Calculated properties

Crystal  Space group  Theory  Result
monoclinic SrBiGaS4  P2_1/m, No. 11  r2SCAN+rVV10  effective mass of holes in the b direction 0.54 m_0; hole effective mass at 9 degrees from the direction perpendicular to the ab plane 1.7 m_0; effective mass of holes at 9° to the a-axis 3.8 m_0
monoclinic Cu2In2SeS3  C2, No. 5  r2SCAN  effective mass of holes at 17° to the a-axis 0.60 m_0; effective mass of holes in the b direction 0.98 m_0; hole effective mass at 17 degrees from the direction perpendicular to the ab plane 1.7 m_0
RbBa2BiO  P4/mmm  r2SCAN+rVV10  hole eff. mass (ab plane) 0.28 m_0; hole effective mass along the c axis 0.38 m_0